First-principles data

r2SCAN+U predicts that Ni₂CrO₃ (space group Immm) has a total spin moment of 0.00 μB per formula unit.
revPBE gives NaTiNCl (space group R3m) (remark: another spin order may be lower) a magnetic moment of 0.99 μB/formula unit.
r²SCAN predicts that Y3TiO (space group Pm-3m) (remark: another spin order may be lower) has a magnetic moment per formula unit of 3.02 μB.
r2SCAN+rVV10 predicts that Cd2GeS4 (space group Fd-3m) has a total spin moment of 0.00 μB/formula unit.
r²SCAN gives AgCd3Ga5AlN6 (space group P3m1) a magnetic moment of 0.00 μB per formula unit.
r²SCAN gives FeHf₂ZrN₅ (space group C2/m) a total spin moment of 0.00 μB per formula unit.
HSE06 gives Ni₄Au₂Ag₃ (space group C2/m) (remark: another spin order may be lower) a total spin moment per formula unit of 3.92 μB.
LDA gives CrPd (space group P4/mmm) a magnetic moment of 0.00 μB/formula unit.
r²SCAN gives Rb2Pd2Pt (space group P-3m1) a M_tot of 0.00 μB per formula unit.
r2SCAN+U gives Sr₁₄Ni₇O₂₇ (space group Immm) a magnetic moment per formula unit of 2.00 μB.
r²SCAN predicts that GdScO₃ (space group Imma) has a total spin moment of 0.00 μB per formula unit.
r²SCAN predicts that MnGe (space group P4/mmm) has a magnetic moment of 0.00 μB per formula unit.